Calculated properties

| Compound | Space group | System | Theory | Atomic volume [A^3/atom] |
|---|---|---|---|---|
| tetragonal AlCoRh2 | No. 123 | - | r²SCAN | 13.0 |
| tetragonal Al2PAs | No. 115 | under uniaxial strain of -1.2% in the [001] direction | PET-MAD-S 1.6 (machine-learned potential) | 21.6 |